Computed values

| Formula | Symmetry | Case | Theory | Remark | Result |
|---|---|---|---|---|---|
| orthorhombic RhTaGe | Pnma | mobile electrons | r²SCAN + spin-orbit coupling | The undoped crystal's own electrons and holes change the coefficient by 10 μV/K or more up to 10²⁰ per cm³ at 300 K, up to 10²¹ at 600 K and up to 10²¹ at 900 K, and the second set's often at heavier doping and lower temperature too. Those values, of which some even have their sign reversed, hang on the overlap, and on giving electrons and holes the same relaxation time. HSE06 gives these bands no gap | Seebeck coefficient at 900 K (doping 1e+18 per cm³) 4 μV/K; Seebeck coefficient at 900 K (doping 1e+19 per cm³) 3 μV/K; Seebeck coefficient at 900 K (doping 1e+20 per cm³) 1 μV/K; Seebeck coefficient at 900 K (doping 1e+21 per cm³) -22 μV/K |
| tetragonal Bi4Au2Sr | P42/mnm | - | r²SCAN+rVV10 | - | formation energy -0.27 eV/atom |
| rhombohedral Fe9Ti2La | R-3m | - | r²SCAN + spin-orbit coupling | - | orbital moments (spins along a, Ti) -0.021 μB |
| orthorhombic Al4As2O9 | Pbam | - | r2SCAN | - | bulk modulus 123 GPa |
| α-SnSe | Pnma | electrons | PBEsol on HSE06 bands + spin-orbit coupling | - | density of states mass of all valleys at 300 K 0.39 m_e; effective density of states at 300 K 0.61 ×10¹⁹ per cm³; modelled Seebeck coefficient at 1e18 per cm3 at 300 K -340 μV/K; modelled highest power factor at 300 K 13 μW/(cm K²); electronic permittivity 15.5; static permittivity 31.3 |
| orthorhombic SnCa2GeN4 | Pmn21 | - | r2SCAN | - | mean Bader basin volume (Ca) 13.3 Å³; mean Bader basin volume (Sn) 15.2 Å³; mean Bader basin volume (Ge) 9.6 Å³; mean Bader basin volume (N) 17.5 Å³ |
| Fr2HCl | R-3m | - | r²SCAN+rVV10 | - | electrons per atom (filled shells, H 1s) 1.6; band centre from the valence band top (filled shells, H 1s) -0.12 eV; electrons per atom (filled shells, Cl 3p) 5.8; band centre from the valence band top (filled shells, Cl 3p) -2.40 eV |
| tetragonal B2CSe | I-42d | - | PBEsol | without LO-TO splitting | highest zone-center phonon frequency 978 cm-1 |
| orthorhombic tricopper germanide | - | Cu vacancy hopping, path: the easiest that leads in all three directions | r²SCAN on a learned potential's paths | - | migration barrier in all three directions 0.54 eV |
| orthorhombic gallium(III) molybdate (Ga2Mo3O12) | Pbcn | - | r²SCAN shifted to the HSE06 gap | - | onset of direct absorption at 1 per μm 5.38 eV; calculated onset above band gap 0.10 eV; onset of direct absorption at 10 per μm 5.54 eV; direct absorption at 589 nm 0.00 per μm; efficiency of an ideal solar cell 0.5 μm thick by direct absorption 0.0 % |
| monoclinic Ca6PN2Br3 | C2/m | - | r2SCAN | - | formation energy -1.66 eV/atom |
| tetragonal Ca4AsS2Br | I4/mmm | - | r²SCAN+rVV10 | - | electrons per atom (filled shells, As 4s) 1.7; band centre from the valence band top (filled shells, As 4s) -8.97 eV; electrons per atom (filled shells, As 4p) 5.1; band centre from the valence band top (filled shells, As 4p) -0.66 eV; electrons per atom (filled shells, S 3p) 5.4; band centre from the valence band top (filled shells, S 3p) -2.37 eV |
| monoclinic Co3La2O7 | P21 | - | r2SCAN | - | bulk modulus 111 GPa |
| tetragonal AlAgGeO4 | I-4 | at T = 600 K | r2SCAN | - | frequency below which heat is carried in 100 nm grains (50%) 71 cm-1; frequency below which heat is carried in 100 nm grains (90%) 301 cm-1 |
| Mn3AlC | Pm-3m | - | PBEsol | - | volume 10.6 Å³/atom |
| I41md NbAs(101) on F-43m InAs(110) | - | - | r²SCAN+rVV10 | - | shortest distance across 2.62 Å; interface dipole -0.0392 eV |